CsCaTaO₄ (space group R3̄); DFT (r2SCAN); bulk modulus of elasticity: 44 GPa; G-modulus: 17 GPa; Young's modulus (Y): 44 GPa